| formula | symmetry | system | theory | remark | computed electronic band gap [eV] | lab value |
|---|---|---|---|---|---|---|
| RbNaBeF4 | P3 | - | DFT-r2SCAN | - | 7.53 | - |
| rhombohedral SnP₂Se₆ | R3 | - | r²SCAN+rVV10 | - | 0.89 | - |
| SmRh2Si2 | I4/mmm | - | DFT-r2SCAN | 4f levels left out | 0.00 | - |
| orthorhombic Tl₂SiP₂ | Ibam | - | DFT-HSE06 | - | 0.00 | - |
| LiCuS | Cmme | - | DFT-HSE06 | - | 2.25 | LiCuS (phase not stated): optical gap 2.0 eV (indirect transition assumed, sputtered film, optical transmission and reflection) |
| ZnTe | F-43m | -0.5% biaxial strain in the (001) plane | LAK | - | 1.80 | unstrained ZnTe (F-43m): band gap 2.28 eV (298 K) |
| half-Heusler NbCoSn | - | - | HSEsol | - | 1.46 | - |
| cubic HfZrTc₄ | F4̄3m | - | DFT-r2SCAN | - | 0.00 | - |